Simulation summary

Compound  Space group  Case  Functional  Np Mössbauer isomer shift with respect to NpAl2 [mm/s]
cerium neptunium sulfide (Ce4NpS10)  I4/m  237Np Mössbauer resonance  r2SCAN  2
strontium neptunium oxide (Sr2NpO4)  Pbam  237Np Mössbauer resonance  r2SCAN  -7
rubidium neptunium vanadium oxide (RbNpVO6)  C2  237Np Mössbauer resonance  r2SCAN  -47
actinium scandium neptunium oxide (AcScNpO6)  P-31c  237Np Mössbauer resonance  r2SCAN  -62
lead gallium neptunium chloride (PbGaNpCl6)  P-31c  237Np Mössbauer resonance  r2SCAN  29
neptunium silver antimonide (NpAgSb2)  P4/nmm  237Np Mössbauer resonance  r2SCAN  26
indium gallium neptunium iodide (InGa2NpI6)  R3  237Np Mössbauer resonance  r2SCAN  28
K2YNpTe4  P2/m  237Np Mössbauer spectrum  r²SCAN+rVV10  24
radium neptunium sulfide (Ra2NpS4)  Pbam  237Np Mössbauer resonance  r²SCAN+rVV10  -2
Rb2CaNpO4  P2/m  237Np Mössbauer spectrum  r2SCAN  -7
barium copper neptunium selenide (Ba2Cu2NpSe5)  C2/m  237Np Mössbauer resonance  r²SCAN+rVV10  6